First-principles data

Q: What does r2SCAN+U give for triclinic NpEuBa2O6 [P-1]?
A: The DOS at the Fermi level is 0.53 per eV per atom, the γ_bare is 12.4 mJ/(mol K²), the density is 7.46 g/cm³ and the N(EF) with SOC is 0.53 per eV per atom.

Q: What does PBEsol+DMFT give for tetragonal Bi2NiGd [P4/nmm]?
A: The Sommerfeld parameter γ is 6.260 mJ/(mol K²).

Task: estimate the DFT-r2SCAN result for monoclinic RuSr3O6 [P21/c].
Answer: convex hull distance ΔE_hull 25 meV/atom, atomization energy per atom 5.20 eV atom⁻¹, DOS at the Fermi level 0.36 per eV per atom, γ_bare 8.5 mJ/(mol K²) and density 5.25 g/cm³

Q: What does r2SCAN+rVV10 give for orthorhombic Sn2NaCl5 [Pnnm]?
A: The CV at 50 K is 85.6 J/(mol K), the CV at 100 K is 146.4 J/(mol K), the CV at 200 K is 182.4 J/(mol K), the CV at 298 K is 191.2 J/(mol K), the CV at 600 K is 197.6 J/(mol K) and the CV at 1000 K is 199.2 J/(mol K).

Q: What does DFT-r2SCAN give for Ga4B6O15 [R3]?
A: The lattice vibrational entropy at 50 K is 12 J/(mol K), the lattice vibrational entropy at 100 K is 60 J/(mol K), the lattice vibrational entropy at 200 K is 192 J/(mol K), the lattice vibrational entropy at 298 K is 318 J/(mol K), the lattice vibrational entropy at 600 K is 628 J/(mol K) and the lattice vibrational entropy at 1000 K is 907 J/(mol K).

Q: What does PBEsol+DMFT give for TaTi3C2N2 [P3m1]?
A: The Sommerfeld parameter γ is 6.776 mJ/(mol K²).

Q: What does DFT-r2SCAN give for monoclinic AgSrBa3 [Cm]?
A: The convex hull distance ΔE_hull is 16 meV/atom, the atomization energy per atom is 2.26 eV atom⁻¹, the DOS at the Fermi level is 0.72 per eV per atom, the γ_bare is 8.50 mJ/(mol K²) and the density is 3.95 g/cm³.

Task: estimate the DFT-r2SCAN result for Ba2Rh4Sn3Bi [P-4m2].
Answer: convex hull distance ΔE_hull 76 meV/atom, atomization energy per atom 4.39 eV atom⁻¹, DOS at the Fermi level 0.60 per eV per atom, γ_bare 14.3 mJ/(mol K²), density 8.74 g/cm³ and formation enthalpy with spin-orbit coupling -0.592 eV atom⁻¹

Task: estimate the DFT-r2SCAN result for hexagonal Li8GeO6 [P63cm].
Answer: lattice vibrational entropy at 50 K 4 J/(mol K), lattice vibrational entropy at 100 K 28 J/(mol K), lattice vibrational entropy at 200 K 116 J/(mol K), lattice vibrational entropy at 298 K 206 J/(mol K), lattice vibrational entropy at 600 K 420 J/(mol K) and lattice vibrational entropy at 1000 K 600 J/(mol K)

Q: What does DFT-r2SCAN give for orthorhombic Ni2MnY2 [Immm]?
A: The convex hull distance ΔE_hull is 8 meV/atom, the atomization energy per atom is 4.46 eV atom⁻¹, the DOS at the Fermi level is 0.78 per eV per atom, the γ_bare is 9.20 mJ/(mol K²) and the density is 6.17 g/cm³.

Task: estimate the DFT-r2SCAN result for monoclinic AlSc2Si2 [C2/m].
Answer: convex hull distance ΔE_hull 69 meV/atom, atomization energy per atom 4.87 eV atom⁻¹, DOS at the Fermi level 0.33 per eV per atom, γ_bare 3.90 mJ/(mol K²) and density 3.27 g/cm³

Task: estimate the DFT-r2SCAN result for monoclinic In3Nb2Ti4C3 [C2/c].
Answer: convex hull distance ΔE_hull 4 meV/atom, atomization energy per atom 5.85 eV atom⁻¹, DOS at the Fermi level 0.43 per eV per atom, γ_bare 12.2 mJ/(mol K²) and density 6.86 g/cm³

Q: What does DFT-r2SCAN give for monoclinic Pt4La3P2 [C2/m]?
A: The convex hull distance ΔE_hull is 8 meV/atom, the atomization energy per atom is 6.00 eV atom⁻¹, the DOS at the Fermi level is 0.36 per eV per atom, the γ_bare is 7.56 mJ/(mol K²), the density is 10.67 g/cm³ and the formation enthalpy with spin-orbit coupling is -1.391 eV atom⁻¹.

Q: What does DFT-r2SCAN give for cubic AgCuYLa [F-43m]?
A: The convex hull distance ΔE_hull is 67 meV/atom, the atomization energy per atom is 3.89 eV atom⁻¹, the DOS at the Fermi level is 0.65 per eV per atom, the γ_bare is 6.12 mJ/(mol K²) and the density is 6.80 g/cm³.

Q: What does DFT-r2SCAN give for SrCuCr2O8 [P-1]?
A: The CV at 50 K is 50 J/(mol K), the CV at 100 K is 110 J/(mol K), the CV at 200 K is 181 J/(mol K), the CV at 298 K is 220 J/(mol K), the CV at 600 K is 270 J/(mol K) and the CV at 1000 K is 288 J/(mol K).

Task: estimate the PBEsol+DMFT result for tetragonal CoIrMo4Si2 [P-4m2].
Answer: Sommerfeld parameter γ 23.840 mJ/(mol K²)